Computed values

1. tetragonal MgV3Ru4 (P4/mmm): r²SCAN average atomic basin volume of magnesium from Bader analysis 5.2 Å³, average atomic basin volume of vanadium from Bader analysis 9.1 Å³, average atomic basin volume of ruthenium from Bader analysis 19.4 Å³
2. tetragonal AuAlSe2 (P42/m): r2SCAN+rVV10 electron effective mass m* 0.65 m_0
3. trigonal Sc3Au4Zn2In2 (P-3m1): r²SCAN resistivity–mean free path product along the worst axis 16.7 ×10⁻¹⁶ Ω m²
4. AlAs, defect pair of the As vacancy and a Be-for-Al substitution: HSE (remark: the host may rearrange around Be_Al–v_As(-2)) net spin magnetic moment m_s at defect charge -2 0 μB
5. monoclinic CsMoO(P2O7) (P21/c): r2SCAN+U distance between the nearest phosphorus and oxygen atoms 1.48 Å, distance between the nearest molybdenum and oxygen atoms 1.67 Å, distance between the nearest cesium and oxygen atoms 3.13 Å
6. triclinic C26H24Cl2FeN8O10S2 (P-1): r2SCAN+rVV10 average partial charge on iron by Bader partitioning 1.33 e, average partial charge on carbon by Bader partitioning 0.26 e, average partial charge on oxygen by Bader partitioning -1.07 e, average partial charge on nitrogen by Bader partitioning -1.01 e, average partial charge on hydrogen by Bader partitioning 0.14 e, average partial charge on sulfur by Bader partitioning 0.42 e
7. Sr2RhBiN (P4/mmm): r2SCAN+rVV10 bulk modulus under hydrostatic loading 51.3 GPa
8. hexagonal ScHBrI (P63mc): rVV10 cell volume per atom 22 A^3/atom
9. monoclinic PdTe2O5 (C2/c): r2SCAN+rVV10 mean force-constant self-term for Pd 271 N/m, mean force-constant self-term for Te 427 N/m, mean force-constant self-term for O 206 N/m
10. Ti5FeIr4 (P4/mmm): r²SCAN reflectivity at 450 nm 52 %, reflectivity at 550 nm 55 %, reflectivity at 633 nm 53 %, reflectivity at 650 nm 53 %
11. rhombohedral RbBe2(BO3)F2 (R32), at 300 K: r²SCAN median mean free path of heat-carrying phonons 4.7 nm, thermal-conductivity-weighted median phonon group velocity 3.6 km s⁻¹, median phonon lifetime (heat-carrying modes) 1.2 ps
12. HfWC2 (R3m), dilute Cu solute: r²SCAN dissolution energy of copper 3.18 eV, heat of solution of copper at its solubility limit 3.18 eV, ΔV_rel(Cu) 9.6 Å³, excess of the dissolution enthalpy at saturation over its element-referenced value 0.00 eV